Co₁₂TbB₆ (R3̄m) was studied in r2SCAN meta-GGA, where its net moment without 4f moments equals 9.57 μB per formula unit, its magnetisation without 4f moments equals 0.60 T and its spin polarisation at Fermi level percent without 4f moments equals -30.
Within r2SCAN meta-GGA, DyMn2Ge2 (I4/mmm) is found to have a net moment without 4f moments of 0.00 μB per formula unit.
Al₈Cr₄Er (I4/mmm) was studied in r2SCAN meta-GGA, where its net moment without 4f moments equals 0.00 μB per formula unit.
USm₂S₅ (Pnma) was studied in r2SCAN meta-GGA, where its net moment without 4f moments equals 2 μB per formula unit and its magnetisation without 4f moments equals 0.13 T.